Computed values

[PBEsol+D3] Ca4K4AsP3 in P-1, #2 (remark: doubtful: it includes the strain energy of another functional's geometry): energy relative to the ordered I4mm structure = -0.094 meV per atom